DFT results

| formula | space group | method | shortest nearest-neighbor distance [Å] |
|---|---|---|---|
| Sr2SiO4 (strontium orthosilicate) | P21/m, No. 11 | HSE | 1.635 |